Calculated properties

La2IrI2 (P-3m1); r²SCAN+rVV10; total spin moment per formula unit: 0.00 μB
Hf₆MnAsP (No. 174); MS-B86bl (remark: another spin order may be lower); total spin moment per formula unit: 1.53 μB
TaFeRu2 (Fm-3m); PBE; total spin moment per formula unit: 4.61 μB
KTlPu2Cl8 (P2/m); r²SCAN+rVV10; total spin moment per formula unit: 10.00 μB
Ge₁₅As₈Te₄ (No. 223); r²SCAN+rVV10; total spin moment per formula unit: 0.00 μB
Li2AgPuCl8 (P-1); r²SCAN+U; total spin moment per formula unit: 0.00 μB
Mn₃Ni₃AsP₂ (No. 174); MS2 (remark: another spin order may be lower); total spin moment per formula unit: 7.54 μB
NdCuS₂ (No. 14); r2SCAN (remark: 4f moments left out); total spin moment per formula unit: 0.00 μB
HgCrSbCl₆ (No. 149); r²SCAN+U+rVV10; total spin moment per formula unit: 0.00 μB
NiCl₂ (No. 186); rVV10 (remark: other calculations of this phase find no net moment); total spin moment per formula unit: 2.00 μB
TcSi₂₃O₄₄(BO₃) (No. 1); r2SCAN (remark: the magnetic order is undecided); total spin moment per formula unit: 4.00 μB
Li₄Sn₃O₈ (No. 213); r2SCAN; total spin moment per formula unit: 0.00 μB
Ca₂PdSiC₆ (No. 187); PBEsol; total spin moment per formula unit: 0.00 μB
NaNbS₂ (No. 194); rev-vdW-DF2; total spin moment per formula unit: 0.00 μB
CaGeF₆ (No. 148); r2SCAN; total spin moment per formula unit: 0.00 μB
RbIF6 (Fm-3m); r2SCAN; total spin moment per formula unit: 0.00 μB
KVCl₃ (No. 194); r²SCAN+rVV10; total spin moment per formula unit: 0.00 μB
VH₄O₂Br₂ (No. 12); rMS-RPBEl (remark: not the ground state); total spin moment per formula unit: 3.00 μB
Ta₅Fe (No. 123); LDA; total spin moment per formula unit: 0.25 μB
LiIrF₅ (No. 15); r2SCAN; total spin moment per formula unit: 0.00 μB
Mn₃AsF₁₂ (No. 229); r2SCAN (remark: another spin order may be lower); total spin moment per formula unit: 14.00 μB
Lu₃Sc₅Ni₈ (No. 221); r2SCAN; total spin moment per formula unit: 0.00 μB
VCl₃ (No. 148); r²SCAN+rVV10; total spin moment per formula unit: 2.0 μB
Al₂Te₃ (No. 44); r2SCAN; total spin moment per formula unit: 0.00 μB
Cs₆MgTl₆Sn₆ (No. 148); r2SCAN; total spin moment per formula unit: 0.00 μB
rutile MnF₂; PBEsol; total spin moment per formula unit: 0.00 μB
Y₄Bi₈Ta₃SbO₂₈ (No. 10); r²SCANh; total spin moment per formula unit: 0.00 μB
MnRhTaO₆ (No. 102); r²SCAN+U; total spin moment per formula unit: 0.00 μB
NdSc(BH₄)₆ (No. 202); r²SCANh (remark: 4f moments left out); total spin moment per formula unit: 0.00 μB
Co₂CuGe₂ (No. 187); r2SCAN; total spin moment per formula unit: 0.00 μB
PbMg(CO₃)₂ (No. 155); r²SCANh; total spin moment per formula unit: 0.00 μB
KBa2IrO4 (I4/mmm); r2SCAN; total spin moment per formula unit: 0.00 μB